compound & space group & system & functional & remark & result \\
\hline
Sc2Ni6B & Fm-3m & (111) surface, 4.3 Å thick layer & PBEsol+DMFT & - & largest long-lived d-shell local moment in the paramagnetic state 0.030 Bohr magnetons; largest unscreened (instantaneous) d-shell local moment 0.994 Bohr magnetons; quasiparticle mass enhancement 1.169 \\
CoAu4Mg3 & I4/mmm & - & PBEsol+DMFT & - & largest long-lived d-shell local moment in the paramagnetic state 1.710 Bohr magnetons; largest unscreened (instantaneous) d-shell local moment 1.876 Bohr magnetons \\
PtPdSi & F-43m & - & PBEsol+DMFT & - & largest long-lived d-shell local moment in the paramagnetic state 0.019 Bohr magnetons; largest unscreened (instantaneous) d-shell local moment 0.758 Bohr magnetons; quasiparticle mass enhancement 1.013 \\
ZrFe2Al & Immm & - & PBEsol+DMFT & - & largest long-lived d-shell local moment in the paramagnetic state 0.473 Bohr magnetons; largest unscreened (instantaneous) d-shell local moment 1.744 Bohr magnetons; quasiparticle mass enhancement 1.581 \\
MnNi4Ge6 & I-42m & - & PBEsol+DMFT & - & largest long-lived d-shell local moment in the paramagnetic state 3.776 Bohr magnetons; largest unscreened (instantaneous) d-shell local moment 3.883 Bohr magnetons \\
TiAs (titanium monoarsenide) & P2_13 & (001) surface, 5.0 Å thick layer & PBEsol+DMFT & - & largest long-lived d-shell local moment in the paramagnetic state 0.146 Bohr magnetons; largest unscreened (instantaneous) d-shell local moment 1.600 Bohr magnetons; quasiparticle mass enhancement 1.198 \\
MnRu5Ga4 & P4/mmm & - & PBEsol+DMFT & - & largest long-lived d-shell local moment in the paramagnetic state 2.911 Bohr magnetons; largest unscreened (instantaneous) d-shell local moment 3.237 Bohr magnetons \\
Pd5Ni & R32 & - & PBEsol+DMFT & - & largest long-lived d-shell local moment in the paramagnetic state 0.835 Bohr magnetons; largest unscreened (instantaneous) d-shell local moment 1.051 Bohr magnetons \\
211 MAX phase Nb2AlC & - & - & PBEsol+DMFT & - & largest long-lived d-shell local moment in the paramagnetic state 0.053 Bohr magnetons; largest unscreened (instantaneous) d-shell local moment 1.696 Bohr magnetons; quasiparticle mass enhancement 1.077 \\
TiGeO4 & I-4 & (001) plane strained biaxially by -0.75% & PBEsol+DMFT & - & largest long-lived d-shell local moment in the paramagnetic state 0.046 Bohr magnetons; largest unscreened (instantaneous) d-shell local moment 1.206 Bohr magnetons \\
WTi2S5Te & P3m1 & - & PBEsol+DMFT & - & largest long-lived d-shell local moment in the paramagnetic state 0.253 Bohr magnetons; largest unscreened (instantaneous) d-shell local moment 1.560 Bohr magnetons; quasiparticle mass enhancement 1.158 \\
MnPd5As & P4/mmm & (001) plane strained biaxially by -1% & PBEsol+DMFT & not the ground state & largest long-lived d-shell local moment in the paramagnetic state 4.178 Bohr magnetons; largest unscreened (instantaneous) d-shell local moment 4.247 Bohr magnetons \\
V6AlGa & Pm-3 & 1 + 1 superlattice & PBEsol+DMFT & - & largest long-lived d-shell local moment in the paramagnetic state 0.461 Bohr magnetons; largest unscreened (instantaneous) d-shell local moment 1.931 Bohr magnetons; quasiparticle mass enhancement 1.417 \\
In3TiSn2O6 & C2/c & - & PBEsol+DMFT & - & largest long-lived d-shell local moment in the paramagnetic state 0.381 Bohr magnetons; largest unscreened (instantaneous) d-shell local moment 1.393 Bohr magnetons; quasiparticle mass enhancement 1.463 \\
CrGaAl2 & I4/mmm & - & PBEsol+DMFT & - & largest long-lived d-shell local moment in the paramagnetic state 1.468 Bohr magnetons; largest unscreened (instantaneous) d-shell local moment 2.346 Bohr magnetons \\
Ca2MnI6 & P-31m & at 0.5 gigapascals & PBEsol+DMFT & - & largest long-lived d-shell local moment in the paramagnetic state 4.869 Bohr magnetons; largest unscreened (instantaneous) d-shell local moment 4.882 Bohr magnetons \\
cinnabar cadmium(II) telluride & - & Ni_Cd, with 16.7% nickel & PBEsol+DMFT & - & largest long-lived d-shell local moment in the paramagnetic state 0.673 Bohr magnetons; largest unscreened (instantaneous) d-shell local moment 1.059 Bohr magnetons \\
Cu2C3S3 & P-1 & Ru_Cu (site 2 of 3), with 12.5% ruthenium & PBEsol+DMFT & - & largest long-lived d-shell local moment in the paramagnetic state 0.725 Bohr magnetons; largest unscreened (instantaneous) d-shell local moment 1.545 Bohr magnetons \\
Ba2CoAuN & P4/mmm & at 4.5 GPa & PBEsol+DMFT & - & largest long-lived d-shell local moment in the paramagnetic state 0.579 Bohr magnetons; largest unscreened (instantaneous) d-shell local moment 1.579 Bohr magnetons; quasiparticle mass enhancement 1.668 \\
Cu2STe & I-42d & - & PBEsol+DMFT & - & largest long-lived d-shell local moment in the paramagnetic state 0.007 Bohr magnetons; largest unscreened (instantaneous) d-shell local moment 0.322 Bohr magnetons; quasiparticle mass enhancement 1.002 \\
B2 CoFe & - & - & PBEsol+DMFT & - & largest long-lived d-shell local moment in the paramagnetic state 2.353 Bohr magnetons; largest unscreened (instantaneous) d-shell local moment 2.642 Bohr magnetons \\
CaCo2Si2 & I4/mmm & +2.4% biaxial strain in the (001) plane & PBEsol+DMFT & - & largest long-lived d-shell local moment in the paramagnetic state 0.135 Bohr magnetons; largest unscreened (instantaneous) d-shell local moment 1.363 Bohr magnetons; quasiparticle mass enhancement 1.276 \\
MnPt & P4/mmm & - & PBEsol+DMFT & - & largest long-lived d-shell local moment in the paramagnetic state 3.939 Bohr magnetons; largest unscreened (instantaneous) d-shell local moment 4.042 Bohr magnetons \\
A15 Nb3Te & - & - & PBEsol+DMFT & - & largest long-lived d-shell local moment in the paramagnetic state 0.040 Bohr magnetons; largest unscreened (instantaneous) d-shell local moment 1.737 Bohr magnetons; quasiparticle mass enhancement 1.100 \\